compound, method, remark, result, observed
Rh(111) on anatase-type TiO2(101), r2SCAN+rVV10 with HSE06 band edges, -, electron barrier height 0.42 eV, "Rh on TiO2 (rutile): Schottky barrier for electrons = 0.6 eV (n-type, in air)"
Al(100)/ML α-In2Se3 (tetrahedral In down) contact, r2SCAN+rVV10 with HSE06 band edges, "this method failed a lab check: a barrier's change between two contacts, against spectra", electron barrier height 0.336 eV; hole barrier height 1.20 eV, -
Pnma CoB(210)/I-42d CaGeN2(001) interface, r2SCAN+rVV10 with HSE06 band edges, this method failed a lab check: a barrier's change between two metals on one substrate, electron barrier height 2.34 eV; hole barrier height 1.67 eV, -
P6_3mc MoN(10-10)/I4mm BaSrTi2O6(110) [perovskite (100)] interface, r2SCAN+rVV10 with HSE06 band edges, this method failed a lab check: a barrier's change between two metals on one substrate, electron barrier height 0.388 eV; hole barrier height 2.92 eV, -
Pm-3m FeCo(110) on Fm-3m ThO2(110), r2SCAN+rVV10 with HSE06 band edges, this method failed a lab check: a barrier's change between two metals on one substrate, electron barrier height 2.15 eV; hole barrier height 3.88 eV, -
Pm-3m YZn(111)/P-3c1 Mg4Ta2O9(0001) interface, r2SCAN+rVV10 with HSE06 band edges, this method failed a lab check: a barrier's change between two metals on one substrate, electron barrier height 0.75 eV; hole barrier height 5.13 eV, -
FeB4/4H-SiC(000-1) stack, r2SCAN with HSE06 band edges, this method failed its lab check, electron barrier height 1.01 eV; hole barrier height 2.12 eV, -
Fm-3m PtSn2(111) on F-43m GaAs(111)B, r2SCAN+rVV10 with HSE06 band edges, this method failed a lab check: a barrier's change between two metals on one substrate, electron barrier height 0.97 eV; hole barrier height 0.34 eV, -